First-principles data

NaAgCo2O4 (P-3m1, trigonal) / r2SCAN+U / magnetic moment: 0.00 μB/formula unit
CaPd2Al2 (I4/mmm, tetragonal) / PBEsol / magnetic moment: 0.00 μB/formula unit
LiAu2Ga2 (P-3m1, trigonal) / r2SCAN+rVV10 / magnetic moment: 0.00 μB/formula unit
Cs2ZrO3 (Cmcm, orthorhombic) / r2SCAN+rVV10 / magnetic moment: 0.00 μB/formula unit